First-principles data

Q: What does r²SCAN give for tetragonal Au₂InPd₅ (I4/mmm)?
A: The total e–ph coupling constant is 0.16, the partial λ of the lowest three phonon branches relative to λ_tot is 32 %, the superconducting transition temperature is 0.00 K, the Tc^aniso is 0.00 K, the phonon-enhanced Sommerfeld coefficient is 9.5 mJ/(K² mol of formula units) and the electronic density of states N(EF) for both spin directions is 0.43 per eV per atom.

Q: What does r²SCAN give for Sc4Os7Ge6 (Im-3m)?
A: The energy width of the hyperbolic regime is 0.00 eV, the C* is 4, the L* is 74, the a* (CIE 1976 L*a*b*) is 4, the yellowness (b*) is -2 and the minimum plasma frequency over polarization directions is 2.43 eV.

Task: estimate the r²SCAN result for hexagonal Fe₆P₄Ta (10-10) (P-6m2).
Answer: γ_surf 1.89 J/m^2

Q: What does r²SCAN give for Sr2Cu3AgAs4 (P-4m2)?
A: The ωp is 4.25 eV, the root mean square (RMS) electron velocity on the Fermi surface is 5.97 ×10⁵ m/s, the bulk resistivity × electron mean free path is 18.1 ×10⁻¹⁶ Ω m², the minimum unscreened plasma frequency is 2.27 eV, the ħω_p (max) is 4.95 eV and the ρλ along the most favorable axis is 13.6 ×10⁻¹⁶ Ω m².